DFT results

| crystal | symmetry | method | result |
|---|---|---|---|
| trigonal LaPdPtIn | P-3m1, No. 164 | r2SCAN | shear modulus 33.2 GPa; Young's modulus 89.3 GPa; Poisson ratio 0.34; density 10.4 g/cm³; hydrostatic bulk modulus 93.1 GPa; universal anisotropy index 0.12 |
| triclinic CsZnVP6O18 | P1, No. 1 | r2SCAN+U | shear modulus 24.8 GPa; Young's modulus 62.2 GPa; Poisson ratio 0.25; density 3.01 g/cm³; hydrostatic bulk modulus 38.2 GPa; universal anisotropy index 1.5 |
| orthorhombic AgPtPS2 | Cmc21, No. 36 | r2SCAN | shear modulus 34.2 GPa; Young's modulus 93.0 GPa; Poisson ratio 0.36; density 7.19 g/cm³; hydrostatic bulk modulus 109 GPa; universal anisotropy index 1.8 |
| triclinic C13H18N4S | P-1, No. 2 | r2SCAN+rVV10 | shear modulus 3.9 GPa; Young's modulus 10.4 GPa; Poisson ratio 0.34; density 1.34 g/cm³; hydrostatic bulk modulus 10.5 GPa; universal anisotropy index 1.2 |
| tetragonal Ba2AuZn7 | P-4m2, No. 115 | r2SCAN | shear modulus 9.4 GPa; Young's modulus 26.3 GPa; Poisson ratio 0.41; density 6.98 g/cm³; hydrostatic bulk modulus 45.4 GPa; universal anisotropy index 7.6 |
| monoclinic Ba2Pd2In | C2/c, No. 15 | r2SCAN | shear modulus 17.3 GPa; Young's modulus 46.1 GPa; Poisson ratio 0.33; density 7.07 g/cm³; hydrostatic bulk modulus 46.0 GPa; universal anisotropy index 0.27 |
| cubic La3Ni6Al2 | Im-3m, No. 229 | r2SCAN | shear modulus 36 GPa; Young's modulus 94 GPa |
| CaCo2O4 | Pmmn | r2SCAN+U | shear modulus 79 GPa; Young's modulus 204 GPa |
| triclinic TlCa8Cr7F40 | P-1, No. 2 | r2SCAN+U | shear modulus 32 GPa; Young's modulus 79 GPa |
| monoclinic ordered Nd2Te0.5Se2.5 | P21/m, No. 11 | r2SCAN+rVV10 | shear modulus 37 GPa; Young's modulus 93 GPa |
| ScAgGa2 | Pnma | r2SCAN | shear modulus 57.4 GPa; Young's modulus 144 GPa; Poisson ratio 0.25; density 6.94 g/cm³; hydrostatic bulk modulus 98.1 GPa; universal anisotropy index 0.14 |
| cubic Sr4Rh7P6 | Im-3m, No. 229 | r2SCAN | shear modulus 55.1 GPa; Young's modulus 139 GPa; Poisson ratio 0.26; density 6.91 g/cm³; hydrostatic bulk modulus 95.6 GPa; universal anisotropy index 0.91 |
| monoclinic ordered PdSn0.75Ge0.25 | Pm, No. 6 | r2SCAN | shear modulus 39.5 GPa; Young's modulus 106 GPa; Poisson ratio 0.35; density 9.50 g/cm³; hydrostatic bulk modulus 114 GPa; universal anisotropy index 2.5 |
| orthorhombic La5Sn2C2 | Pbam, No. 55 | r2SCAN | shear modulus 24.9 GPa; Young's modulus 64.5 GPa; Poisson ratio 0.30; density 6.21 g/cm³; hydrostatic bulk modulus 51.0 GPa; universal anisotropy index 0.85 |
| orthorhombic MoNi6Sb | Pmm2, No. 25 | r2SCAN | shear modulus 75.7 GPa; Young's modulus 204 GPa; Poisson ratio 0.35; density 9.85 g/cm³; hydrostatic bulk modulus 219 GPa; universal anisotropy index 0.39 |
| monoclinic Mg2Pd3Au2 | C2/m, No. 12 | r2SCAN | shear modulus 42.7 GPa; Young's modulus 115 GPa; Poisson ratio 0.35; density 11.2 g/cm³; hydrostatic bulk modulus 129 GPa; universal anisotropy index 0.89 |
| tetragonal Y3Sb2Te3 | I4/mmm, No. 139 | r2SCAN+rVV10 | shear modulus 32 GPa; Young's modulus 81 GPa |
| monoclinic Mn17Si2C4 | P21/m, No. 11 | r2SCAN | shear modulus 84.7 GPa; Young's modulus 204 GPa; Poisson ratio 0.21; density 6.65 g/cm³; hydrostatic bulk modulus 115 GPa; universal anisotropy index 0.21 |
| tetragonal TaRhIrAl | I-4m2, No. 119 | r2SCAN | shear modulus 100 GPa; Young's modulus 266 GPa; Poisson ratio 0.33; density 14.1 g/cm³; hydrostatic bulk modulus 257 GPa; universal anisotropy index 0.90 |
| cubic ordered Zr0.5Ti0.5Cu | Fm-3m, No. 225 | r2SCAN | shear modulus 36.5 GPa; Young's modulus 100 GPa; Poisson ratio 0.37; density 6.92 g/cm³; hydrostatic bulk modulus 129 GPa; universal anisotropy index 0.26 |
| tetragonal HfFeIr4Zn2 | P4/mmm, No. 123 | r2SCAN | shear modulus 104 GPa; Young's modulus 272 GPa; Poisson ratio 0.31; density 16.3 g/cm³; hydrostatic bulk modulus 239 GPa; universal anisotropy index 0.59 |
| orthorhombic La3Cu3Ga | Cmcm, No. 63 | r2SCAN | shear modulus 17.8 GPa; Young's modulus 48.7 GPa; Poisson ratio 0.37; density 7.07 g/cm³; hydrostatic bulk modulus 60.7 GPa; universal anisotropy index 0.27 |
| V4Ni12Cu3Zn | P21/m | r2SCAN | shear modulus 91 GPa; Young's modulus 241 GPa |
| tetragonal Bi2NiO6 | P42/mnm, No. 136 | r2SCAN+U | shear modulus 67 GPa; Young's modulus 175 GPa |
| tetragonal Ag2ScGaSe4 | I-4, No. 82 | r2SCAN+rVV10 | shear modulus 10.5 GPa; Young's modulus 29.7 GPa; Poisson ratio 0.41; density 5.19 g/cm³; hydrostatic bulk modulus 57.5 GPa; universal anisotropy index 0.65 |
| SrAu2F8 | I-4 | r2SCAN | shear modulus 8.9 GPa; Young's modulus 24.0 GPa; Poisson ratio 0.36; density 6.30 g/cm³; hydrostatic bulk modulus 27.2 GPa; universal anisotropy index 1.3 |
| monoclinic YAgTeSe | P21, No. 4 | r2SCAN+rVV10 | shear modulus 25.7 GPa; Young's modulus 66.6 GPa; Poisson ratio 0.30; density 6.27 g/cm³; hydrostatic bulk modulus 54.2 GPa; universal anisotropy index 0.52 |
| CrAsO4 | Pnma | r2SCAN+U | shear modulus 66.7 GPa; Young's modulus 166 GPa; Poisson ratio 0.25; density 4.70 g/cm³; hydrostatic bulk modulus 104 GPa; universal anisotropy index 0.83 |
| triclinic C22H18Ag4N4O8 | P-1, No. 2 | r2SCAN+rVV10 | shear modulus 11.2 GPa; Young's modulus 30.4 GPa; Poisson ratio 0.36; density 2.78 g/cm³; hydrostatic bulk modulus 28.1 GPa; universal anisotropy index 3.4 |
| monoclinic Ca4Al2Si2O11 | C2, No. 5 | r2SCAN | shear modulus 88.8 GPa; Young's modulus 223 GPa; Poisson ratio 0.26; density 3.62 g/cm³; hydrostatic bulk modulus 153 GPa; universal anisotropy index 0.56 |
| orthorhombic Cu4Ge3SiO12 | Pmm2, No. 25 | r2SCAN+rVV10 | shear modulus 32.2 GPa; Young's modulus 82.5 GPa; Poisson ratio 0.28; density 4.96 g/cm³; hydrostatic bulk modulus 47.1 GPa; universal anisotropy index 5.9 |
| tetragonal Mg3V7C8 | I4/m, No. 87 | r2SCAN | shear modulus 130 GPa; Young's modulus 317 GPa |